Sc10Ga3Sb3 [P-62m] was studied in r2SCAN (remark: the magnetic order is undecided), where its highest magnetic moment on any atom equals 0.09 μ_B, its Js equals 0.03 T, its modulus of the electron spin polarization P(EF) equals 9 % and its energy change from FM to the most stable non-FM ordering equals 1 meV per magnetic atom.
Within r2SCAN+U, CuMoO3 [C2/c] is found to have a highest magnetic moment on any atom of 0.99 μ_B, a Js of 0.22 T and a modulus of the electron spin polarization P(EF) of 100 %.
Within r2SCAN, BaV3Rh5 [Cmcm] is found to have a highest magnetic moment on any atom of 0.09 μ_B, a Js of 0.00 T, a modulus of the electron spin polarization P(EF) of 0.00 % and an energy change from FM to the most stable non-FM ordering of -41 meV per magnetic atom.
Within r2SCAN, SnMoO4 (tin molybdenum oxide) [I41md, tetragonal] is found to have a highest magnetic moment on any atom of 1.13 μ_B, a Js of 0.33 T, a modulus of the electron spin polarization P(EF) of 100 % and an energy change from FM to the most stable non-FM ordering of 17 meV per magnetic atom.
Within r2SCAN+U, MnSi2B2O8 [P-3c1] (remark: the magnetic order is undecided) is found to have a highest magnetic moment on any atom of 4.40 μ_B, a Js of 0.44 T and an energy change from FM to the most stable non-FM ordering of 0.0 meV per magnetic atom.
Within r2SCAN, FeCo7 [Im-3m] is found to have a highest magnetic moment on any atom of 3.00 μ_B, a Js of 2.15 T, a modulus of the electron spin polarization P(EF) of 69 % and an energy change from FM to the most stable non-FM ordering of 187 meV per magnetic atom.
Sr6CoRuSi (strontium cobalt ruthenium silicide) [P63/mmc, hexagonal] was studied in r2SCAN, where its highest magnetic moment on any atom equals 1.73 μ_B, its Js equals 0.00 T, its modulus of the electron spin polarization P(EF) equals 0.00 % and its energy change from FM to the most stable non-FM ordering equals -60 meV per magnetic atom.
Co3CuAl4 intermetallic [Im-3m, cubic] was studied in r2SCAN (remark: the magnetic order is undecided), where its highest magnetic moment on any atom equals 0.79 μ_B, its Js equals 0.25 T, its modulus of the electron spin polarization P(EF) equals 16 % and its energy change from FM to the most stable non-FM ordering equals 0.0 meV per magnetic atom.
MgNiSb2O7 [P-1, triclinic] was studied in r2SCAN+U, where its highest magnetic moment on any atom equals 1.68 μ_B, its Js equals 0.00 T and its energy change from FM to the most stable non-FM ordering equals -2 meV per magnetic atom.
Ba4IrO7 (barium iridium oxide) [C2, monoclinic] was studied in r2SCAN, where its highest magnetic moment on any atom equals 1.14 μ_B, its Js equals 0.00 T and its energy change from FM to the most stable non-FM ordering equals -10 meV per magnetic atom.
CrSnSe2 (chromium tin selenide) [I4/mmm, tetragonal] was studied in r2SCAN, where its highest magnetic moment on any atom equals 3.39 μ_B, its Js equals 0.00 T, its modulus of the electron spin polarization P(EF) equals 0.00 % and its energy change from FM to the most stable non-FM ordering equals -282 meV per magnetic atom.
Within HSE06, Ag5Mn4Ga5CrTe15 [Cm, monoclinic] is found to have a highest magnetic moment on any atom of 4.49 μ_B and an energy change from FM to the most stable non-FM ordering of -14 meV per magnetic atom.